crystal & space group & measured & theory & result \\
\hline
Rb₂KInF₆ & Fm3̄m, no. 225 & - & r2SCAN shifted to the HSE06 gap & static refractive index n(0) 1.42; electronic part of the relative permittivity (εel) 2.02; RI at 589 nm 1.43; Abbe value 93; direct absorption edge (α = 1 μm⁻¹) 8.06 eV; calculated E_onset − Eg 0.54 eV \\
Zn₂TeS & Cm, no. 8 & - & r2SCAN shifted to the HSE06 gap & static refractive index n(0) 2.55; electronic part of the relative permittivity (εel) 6.50; RI at 589 nm 2.76; zero-frequency electronic birefringence Δn(0) 0.014; birefringence at 589 nm 0.049; direct absorption edge (α = 1 μm⁻¹) 2.47 eV \\
TlCaIO₆ & P3̄1c, no. 163 & - & r2SCAN shifted to the HSE06 gap & static refractive index n(0) 1.91; electronic part of the relative permittivity (εel) 3.66; RI at 589 nm 1.95; zero-frequency electronic birefringence Δn(0) 0.096; birefringence at 589 nm 0.101; Abbe value 29 \\
CaYAuSe₃ & Cmcm, no. 63 & - & r2SCAN shifted to the HSE06 gap & static refractive index n(0) 2.78; electronic part of the relative permittivity (εel) 7.74; RI at 589 nm 3.17; zero-frequency electronic birefringence Δn(0) 0.029; birefringence at 589 nm 0.044; direct absorption edge (α = 1 μm⁻¹) 2.10 eV \\
C₆H₆FeN₃O₂S & P1̄, no. 2 & - & r2SCAN+rVV10 shifted to the HSE06 gap & static refractive index n(0) 2.18; electronic part of the relative permittivity (εel) 4.75; RI at 589 nm 2.43; zero-frequency electronic birefringence Δn(0) 0.600; birefringence at 589 nm 0.789; direct absorption edge (α = 1 μm⁻¹) 2.44 eV \\
Rb₃LuP₂ & Ibam, no. 72 & - & r2SCAN+rVV10 shifted to the HSE06 gap & static refractive index n(0) 2.28; electronic part of the relative permittivity (εel) 5.20; RI at 589 nm 2.63; zero-frequency electronic birefringence Δn(0) 0.079; birefringence at 589 nm 0.110; direct absorption edge (α = 1 μm⁻¹) 2.33 eV \\
RbLaSe4 & P4/nbm & - & r2SCAN+rVV10 shifted to the HSE06 gap & static refractive index n(0) 2.49; electronic part of the relative permittivity (εel) 6.20; RI at 589 nm 2.73; zero-frequency electronic birefringence Δn(0) 0.456; birefringence at 589 nm 0.618; direct absorption edge (α = 1 μm⁻¹) 2.39 eV \\
Na₄PoS & I4₁/amd, no. 141 & - & r2SCAN shifted to the HSE06 gap+SOC & static refractive index n(0) 2.07; electronic part of the relative permittivity (εel) 4.29; RI at 589 nm 2.34; zero-frequency electronic birefringence Δn(0) 0.001; birefringence at 589 nm 0.010; direct absorption edge (α = 1 μm⁻¹) 2.00 eV \\
Zn2GaPN4 & I-4 & - & r2SCAN shifted to the HSE06 gap & static refractive index n(0) 2.17; electronic part of the relative permittivity (εel) 4.70; RI at 589 nm 2.21; zero-frequency electronic birefringence Δn(0) 0.007; birefringence at 589 nm 0.008; Abbe value 36 \\
RbZnScF₆ & Imma, no. 74 & - & r2SCAN shifted to the HSE06 gap & static refractive index n(0) 1.43; electronic part of the relative permittivity (εel) 2.04; RI at 589 nm 1.44; zero-frequency electronic birefringence Δn(0) 0.020; birefringence at 589 nm 0.021; Abbe value 83 \\
Rb2C2 & Pnma & - & r2SCAN shifted to the HSE06 gap & static refractive index n(0) 1.66; electronic part of the relative permittivity (εel) 2.76; RI at 589 nm 1.69; zero-frequency electronic birefringence Δn(0) 0.133; birefringence at 589 nm 0.150; Abbe value 29 \\
CsCuS & Pnma, no. 62 & - & r2SCAN+rVV10 shifted to the HSE06 gap & static refractive index n(0) 2.01; electronic part of the relative permittivity (εel) 4.05; RI at 589 nm 2.17; zero-frequency electronic birefringence Δn(0) 0.331; birefringence at 589 nm 0.570; direct absorption edge (α = 1 μm⁻¹) 2.54 eV \\
PdTe₂O₅ & C2/c, no. 15 & - & r2SCAN+rVV10 shifted to the HSE06 gap & static refractive index n(0) 2.25; electronic part of the relative permittivity (εel) 5.06; RI at 589 nm 2.35; zero-frequency electronic birefringence Δn(0) 0.038; birefringence at 589 nm 0.024; direct absorption edge (α = 1 μm⁻¹) 2.96 eV \\
Sr5V3O12Br & P63/m & - & r2SCAN shifted to the HSE06 gap & static refractive index n(0) 1.90; electronic part of the relative permittivity (εel) 3.60; RI at 589 nm 1.94; zero-frequency electronic birefringence Δn(0) 0.005; birefringence at 589 nm 0.005; Abbe value 31 \\
AlN & F-43m & electronic permittivity = 4.2 (zinc blende); AlN (P63mc): refractive index = 2.15 (infrared) & r2SCAN shifted to the HSE06 gap & static refractive index n(0) 2.01; electronic part of the relative permittivity (εel) 4.03; RI at 589 nm 2.04; Abbe value 42; direct absorption edge (α = 1 μm⁻¹) 5.56 eV; calculated E_onset − Eg 1.01 eV \\
BaAgPS₄ & I4̄, no. 82 & - & r2SCAN+rVV10 shifted to the HSE06 gap & static refractive index n(0) 2.17; electronic part of the relative permittivity (εel) 4.70; RI at 589 nm 2.27; zero-frequency electronic birefringence Δn(0) 0.189; birefringence at 589 nm 0.213; Abbe value 16 \\
NaYRuH₆ & F4̄3m, no. 216 & - & r2SCAN shifted to the HSE06 gap & static refractive index n(0) 2.19; electronic part of the relative permittivity (εel) 4.80; RI at 589 nm 2.26; Abbe value 23; direct absorption edge (α = 1 μm⁻¹) 4.05 eV; calculated E_onset − Eg 0.10 eV \\
CsPb(HF₂)₃ & R3̄, no. 148 & - & r2SCAN shifted to the HSE06 gap & static refractive index n(0) 1.51; electronic part of the relative permittivity (εel) 2.29; RI at 589 nm 1.53; zero-frequency electronic birefringence Δn(0) 0.011; birefringence at 589 nm 0.012; Abbe value 51 \\
CsPb₂IF₄ & P4/mmm, no. 123 & - & r2SCAN shifted to the HSE06 gap+SOC & static refractive index n(0) 2.00; electronic part of the relative permittivity (εel) 4.00; RI at 589 nm 2.10; zero-frequency electronic birefringence Δn(0) 0.093; birefringence at 589 nm 0.128; Abbe value 12 \\
Ba2NF & P-3m1 & - & r2SCAN shifted to the HSE06 gap & static refractive index n(0) 2.30; electronic part of the relative permittivity (εel) 5.31; RI at 589 nm 2.50; zero-frequency electronic birefringence Δn(0) 0.095; birefringence at 589 nm 0.119; direct absorption edge (α = 1 μm⁻¹) 2.64 eV \\
TaPtGa & F4̄3m, no. 216 & - & r2SCAN shifted to the HSE06 gap & static refractive index n(0) 4.12; electronic part of the relative permittivity (εel) 17.0; RI at 589 nm 5.29; direct absorption edge (α = 1 μm⁻¹) 1.66 eV; calculated E_onset − Eg 0.01 eV; direct absorption edge (α = 10 μm⁻¹) 1.99 eV \\
Li₂Ca₂Si₅O₁₃ & P1̄, no. 2 & - & r2SCAN shifted to the HSE06 gap & static refractive index n(0) 1.58; electronic part of the relative permittivity (εel) 2.50; RI at 589 nm 1.59; zero-frequency electronic birefringence Δn(0) 0.005; birefringence at 589 nm 0.005; Abbe value 76 \\
CuC₂O₄·3H₂O & Pcca, no. 54 & - & r2SCAN+rVV10 shifted to the HSE06 gap & static refractive index n(0) 1.56; electronic part of the relative permittivity (εel) 2.43; RI at 589 nm 1.58; zero-frequency electronic birefringence Δn(0) 0.194; birefringence at 589 nm 0.224; Abbe value 32 \\
Cs₂RbAuF₆ & Fm3̄m, no. 225 & - & r2SCAN shifted to the HSE06 gap & static refractive index n(0) 1.59; electronic part of the relative permittivity (εel) 2.52; RI at 589 nm 1.62; Abbe value 17; direct absorption edge (α = 1 μm⁻¹) 3.11 eV; calculated E_onset − Eg 0.00 eV \\